Compound & Space group & Method & Result \\
\hline
Ti$_{2}$Mn$_{2}$Pd$_{2}$AlGe & P$\bar{4}$m2, tetragonal & HSE06 hybrid DFT & volume of the conventional unit cell 109.1 Å³; number of atoms in the cell 8 \\
NiGe$_{2}$ & C2/m, monoclinic & GGA-PBEsol & volume of the conventional unit cell 177.6 Å³; number of formula units Z 4; volume per atom 14.80 Å³ \\
InAl$_{3}$P$_{4}$ & P$\bar{4}$3m, cubic & PET-OMat-S (machine-learned potential) & unit cell volume 176.9 Å³; number of formula units Z 1; volume per atom 22.11 Å³ \\
Li$_{4}$Ni$_{3}$Ti$_{3}$Sb$_{2}$O$_{16}$ & Cm, monoclinic & r2SCAN+U & unit-cell volume (Z = 2) 582.4 Å³ \\
Ti$_{3}$RhZn$_{2}$ & P4mm, tetragonal & PET-OMat-S (machine-learned potential) & cell volume 93.50 Å³; number of atoms in the cell 6 \\
Th3Pd3Hg & R-3 & GGA-PBE & cell volume V (hexagonal axes) 1018 Å³; number of formula units Z 6 \\
Ir$_{4}$PtCu & Amm2, orthorhombic & r2SCAN+SOC & volume of the unit cell 169.1 Å³; number of formula units Z 2 \\
Ca$_{2}$MgCu$_{6}$ & P$\bar{3}$m1, trigonal & r2SCAN meta-GGA & cell volume 154.4 Å³; number of atoms in the cell 9 \\